Calculated properties

scheelite-type LuVO4 in I41/a by DFT (PBEsol) → conventional cell volume 268.5 Å³, number of atoms in the cell 24, volume per atom 11.19 Å³
LaRh4B4 in No. 86 by r2SCAN meta-GGA → conventional cell volume 230.4 Å³, number of atoms in the cell 18
W by r2SCAN meta-GGA → unit cell volume 31.80 Å³, number of atoms in the cell 2
La4FeSn8 in No. 25 by r2SCAN meta-GGA → cell volume 369.8 Å³, number of atoms in the cell 13
Sc4InSnN2 in No. 187 by r2SCAN meta-GGA → unit cell volume (8 atoms) 136.2 Å³
Zr4Ta2SiC4 in C2/m by BEEF-vdW → cell volume V (22 atoms) 322.6 Å³, volume per atom 14.66 Å³
Zr2CN in No. 59 by SevenNet-l3i5 (machine-learned potential) → volume of the conventional unit cell (8 atoms) 102.2 Å³
MgNiO2 in No. 166 by PET-OMat-S (machine-learned potential) → cell volume V (hexagonal axes, Z = 3) 113.9 Å³
Zr3CuN in Cmcm by r2SCAN meta-GGA → conventional cell volume (20 atoms) 331.2 Å³
HfZrTiN3 in No. 44 by PET-MAD-S 1.6 (machine-learned potential) → unit cell volume 134.2 Å³, number of atoms in the cell 12, volume per atom 11.18 Å³
In2AlP2As in No. 156 by PET-OMat-S (machine-learned potential) → unit cell volume (Z = 1) 152.5 Å³
CuAg3Cl4 in No. 215 by PBEsol+U → unit cell volume (8 atoms) 190.3 Å³, volume per atom 23.79 Å³
CrNi5Zn4 in No. 123 by r2SCAN meta-GGA → cell volume (Z = 1) 114.0 Å³, volume per atom 11.40 Å³
CuHg2GaSe4 in No. 42 by PET-OMat-S (machine-learned potential) → unit cell volume (Z = 4) 846.1 Å³, volume per atom 26.44 Å³
MgB in No. 166 by DFT (PBEsol) → conventional cell volume (hexagonal axes) 150.4 Å³, number of formula units Z 6
In2AlPSb2 in No. 119 by DFT (PBEsol) → cell volume (Z = 2) 355.0 Å³